Computed values

Q: What does r2SCAN+rVV10 give for Cu2CeBa2Se5 (No. 12)?
A: The electrons per atom (filled shells, Ba 5p) is 6.0, the band centre from the valence band top (filled shells, Ba 5p) is -12.94 eV, the electrons per atom (filled shells, Ce 5d) is 2.2, the electrons per atom (filled shells, Ce 4f) is 1.1, the band centre from the valence band top (filled shells, Ce 4f) is -1.09 eV and the electrons per atom (filled shells, Cu 3d) is 9.7.